DFT results

Within DFT-r2SCAN, Ca1 La1 Mg4 Pt2 (Amm2, #38) is found to have a shear modulus of 27.5 GPa, a Young's modulus of 71.2 GPa, a Poisson ratio of 0.30, a density of 5.99 g/cm³, a hydrostatic bulk modulus of 58.0 GPa and a universal anisotropy index of 0.49.

Nb1 Ni1 (Cmcm, #63) was studied in DFT-r2SCAN, where its shear modulus equals 55 GPa and its Young's modulus equals 151 GPa. As measured, Nb1 Ni1 (amorphous) has a Young's modulus of 130 GPa.

Within DFT-r2SCAN, As1 Mn1 Pd4 Pt1 (P4/mmm, #123) is found to have a shear modulus of 65.0 GPa, a Young's modulus of 173 GPa, a Poisson ratio of 0.33, a density of 11.4 g/cm³, a hydrostatic bulk modulus of 170 GPa and a universal anisotropy index of 0.23.

Within r²SCAN+rVV10, C4H12O3P2 (C2/c, #15) is found to have a shear modulus of 7.5 GPa, a Young's modulus of 18.7 GPa, a Poisson ratio of 0.24, a density of 1.49 g/cm³, a hydrostatic bulk modulus of 11.8 GPa and a universal anisotropy index of 0.62.

Within DFT-r2SCAN, WMoCr2 (P4/mmm) is found to have a shear modulus of 132 GPa, a Young's modulus of 340 GPa, a Poisson ratio of 0.28, a density of 11.7 g/cm³, a hydrostatic bulk modulus of 262 GPa and a universal anisotropy index of 0.28.

Within DFT-r2SCAN, Fe1 Ga1 Ir2 (P4/mcc, #124) is found to have a shear modulus of 81 GPa and a Young's modulus of 220 GPa.

Within DFT-r2SCAN, Lu3S4 (Cmmm) is found to have a shear modulus of 52 GPa and a Young's modulus of 127 GPa.

Within DFT-r2SCAN, In1 Pt6 Sc1 (P4/mmm, #123) is found to have a shear modulus of 81.7 GPa, a Young's modulus of 218 GPa, a Poisson ratio of 0.33, a density of 17.3 g/cm³, a hydrostatic bulk modulus of 219 GPa and a universal anisotropy index of 0.26.

TiRh (P4/mmm) was studied in DFT-r2SCAN, where its shear modulus equals 52 GPa.

Within DFT-r2SCAN, H2 O2 Zn2 (Cmc21, #36) is found to have a shear modulus of 14 GPa and a Young's modulus of 39 GPa.

Ca2RhPtP2 (Pmc21) was studied in DFT-r2SCAN, where its shear modulus equals 43.0 GPa, its Young's modulus equals 113 GPa, its Poisson ratio equals 0.31, its density equals 6.25 g/cm³, its hydrostatic bulk modulus equals 92.6 GPa and its universal anisotropy index equals 0.66.

Within DFT-r2SCAN, CmPd3 (Pm-3m, #221) is found to have a shear modulus of 55.4 GPa, a Young's modulus of 146 GPa, a Poisson ratio of 0.32, a density of 13.3 g/cm³, a hydrostatic bulk modulus of 134 GPa and a universal anisotropy index of 0.21.